DFT results

Formula; Space group; Case; Method; Remark; Result
orthorhombic K2ZnCl4 (KZC); No. 33; -; r²SCAN+rVV10; -; "number of electrons in occupied 3p states per K atom 6.0; potassium 3p band centre (filled states only, valence band top at zero) -11.50 eV; number of electrons in occupied 3d states per Zn atom 10; zinc 3d band centre (filled states only, valence band top at zero) -4.86 eV; number of electrons in occupied 3p states per Cl atom 5.7; chlorine 3p band centre (filled states only, valence band top at zero) -1.22 eV"
LiGeSe2; P-1; P on Se's site, site 2i at 0.29 0.78 0.4; r²SCAN with HSE06 band edges; further charges may be stable; "N_unpaired (q = 0) 1; N_unpaired (q = -1) 0.00"